Formula, Symmetry, Case, Theory, Remark, Result
Zn2Sn2As3P, C2, -, r2SCAN+rVV10, -, bulk modulus K 68 GPa
NiPd2O3, R-3m, -, r2SCAN+U, -, volumetric mass density 7.53 g cm⁻³; E_compound − E_competing phases 258 meV/atom; DOS at the Fermi level 0.41 per eV per atom
CdS(10-10)–Ru2Si interface, -, -, r2SCAN with HSE06 band edges, this method failed a lab check: a barrier's change between two contacts on one III–V crystal; this method failed a lab check: a barrier's change between two nitrides or other such compounds on Si or Ge, electron barrier height 0.103 eV; hole barrier height 2.06 eV
Ti5CoGa4, P4/mmm, -, r2SCAN, "metallic, and in good metals electrons carry most of the heat", Pugh's ductility index (B/G) 1.85; longitudinal wave speed cL 5.91 km/s; shear wave velocity 3.31 km/s; average acoustic velocity 3.69 km/s; Debye temperature 445 K; κ_min 1.1 W m-1 K-1
V4Pt5Ge5, I-4, -, r2SCAN, -, volumetric mass density 10.33 g cm⁻³; E_compound − E_competing phases 45 meV/atom; atomisation energy per atom 5.19 eV/atom
Mg3Ni2In7, Cmmm, -, r2SCAN, -, average partial charge on magnesium by Bader partitioning 1.47 e; average partial charge on nickel by Bader partitioning -0.88 e; average partial charge on indium by Bader partitioning -0.38 e
calcium ferrite-type SrSc2O4, -, "La_Sr, Δμ at the growth limit of lowest defect ΔHf", r2SCAN with HSE06 band edges, further charges may be stable, E_form (EF at midgap) -1.49 eV
In2Ga3N3Bi2, R3m, -, r2SCAN, -, wavenumber of the lowest-lying optical phonon at the Brillouin zone centre (negative if imaginary) -30.32 1/cm
Cu2In2SiS6, Cc, -, r2SCAN, -, lattice vibrational free energy at 50 K 39 meV/atom; lattice vibrational free energy at 100 K 35 meV/atom; lattice vibrational free energy at 200 K 16 meV/atom; lattice vibrational free energy at 298 K -12 meV/atom; lattice vibrational free energy at 600 K -140 meV/atom; lattice vibrational free energy at 1000 K -368 meV/atom
Ca2HfZrAs4, P2/m, -, r2SCAN, -, 400–700 nm absorption cross section per volume of a sphere in water in the small-particle limit 16 μm²/μm³; 700–1350 nm absorption cross section per volume of a sphere in water in the small-particle limit 3.8 μm²/μm³
C2/c LaNbO4(22-1) on P-6m2 InSe(0001), -, -, r2SCAN+rVV10 with HSE06 band edges, -, valence band step from InSe to LaNbO4 -2.24 eV; conduction band step from InSe to LaNbO4 1.92 eV
HfZrO4, Pc, "Sc_Hf, atomically ordered alloy", HSE06, -, M_tot (q = 0) 1 μ_B; M_tot (q = -1) 0 μ_B